First-principles data

## C36H28CuN2O2 (P-1)
r2SCAN+rVV10 results
energy above hull: 179 meV/atom
cohesive energy: 5.29 eV/atom
density: 1.48 g/cm³

## hexagonal Si3N4 (0001) on fcc Pd (111)
r2SCAN+rVV10 results
remark: this method missed its lab check
static permittivity of the film's bulk crystal along the normal: 7.77
electronic permittivity of the film's bulk crystal along the normal: 4.09

## interface of GaAs with InAlP (In fraction 0.25), (001) orientation, at the in-plane lattice constant of GaAs
HSE06 + SOC results
electron barrier from the first layer into the second: -0.080 eV
hole barrier from the first layer into the second: 0.824 eV
computed first layer's gap: 1.304 eV
computed second layer's gap: 2.049 eV

## Ba2GeAs2 (P21/c)
r2SCAN+rVV10 results
shear modulus: 24 GPa
Young's modulus: 61 GPa

## InRuO4 (P2/c, no. 13)
DFT-r2SCAN results
elastic constant (C46): 0.8 GPa

## ZnO, Ag-S pair (Ag(Zn)–S(O))
DFT-HSE06 results
binding energy (positive if they attract) (Fermi level at mid-gap): 0.48 eV
binding energy (positive if they attract) (Fermi level at the conduction band's bottom): 0.18 eV
binding energy (positive if they attract) (between neutral defects): 0.61 eV

## Sc2Fe2Ge2C (C2/m)
DFT-r2SCAN results
computed band gap: 0.0 eV

## CuAu-I ordered InGaAs2 (P-4m2), electrons
HSE06 + SOC results
highest power factor over relaxation time (with a coefficient of at least 100 microvolt per K, 600 K): 2.2 ×10¹⁰ W/(m K² s)
highest power factor over relaxation time (with a coefficient of at least 100 microvolt per K, 900 K): 4.7 ×10¹⁰ W/(m K² s)

## Ba3WO6 (P21/c, no. 14)
DFT-r2SCAN results
remark: without LO-TO splitting
highest zone-center phonon frequency: 787 cm-1

## La4Ag3Zn (P4/mmm, no. 123), substitutional Au impurity at the Zn site, 1 in 4
DFT-PBEsol results
density of states within about 0.4 eV of the Fermi level: 1.047 states/eV per atom

## RbMg(CO3)F (P-62m, no. 189)
DFT-r2SCAN results
hole mass (in the ab plane): 2.3 m_e

## Li4SrBr6 (Cmcm, no. 63)
DFT-r2SCAN results
field gradient Vzz (Sr): 3.09 ×10²¹ V/m²
field gradient's asymmetry (Sr): 0.73
quadrupole coupling size (Sr): 22.8 MHz
highest NQR line (Sr): 3.63 MHz